| Crystal | Symmetry | Method | Unit cell volume (Z = 2) [Å³] |
|---|---|---|---|
| VTiO<sub>4</sub> | Pnc2, orthorhombic | MACE-MPA-0 (machine-learned potential) | 125.6 |